Calculated properties

r²SCAN predicts that Ba<sub>4</sub>ZnIr<sub>2</sub>O<sub>10</sub> (No. 36) has a Ba 5p electron count per atom (filled states) of 5.9, a DOS-weighted average of E − E<sub>VBM</sub> over occupied Ba 5p states of -11.93 eV, a Zn 3d electron count per atom (filled states) of 9.9, a DOS-weighted average of E − E<sub>VBM</sub> over occupied Zn 3d states of -5.52 eV, an Ir 5d electron count per atom (filled states) of 6.4 and a DOS-weighted average of E − E<sub>VBM</sub> over occupied Ir 5d states of -4.61 eV.

r²SCAN+rVV10 predicts that ZnInAlTe<sub>4</sub> (No. 82) has a d<sub>NN</sub>(Al–Te) of 2.64 angstrom, a d<sub>NN</sub>(Zn–Te) of 2.66 angstrom and a d<sub>NN</sub>(In–Te) of 2.80 angstrom.